crystal; system; theory; defect acceptor ionization energy EA − EV calculated with HSE06 [eV]; HSE06 depth of the defect's deepest level from the nearer band edge [eV]; HSE06 donor transition level of the dopant below the conduction-band minimum [eV]
monoclinic LaVO4; F-for-O substitution (F_O); the study of a defect in HSE06 (with r2SCAN's lattice and size correction); 3.75; 2.22; 2.22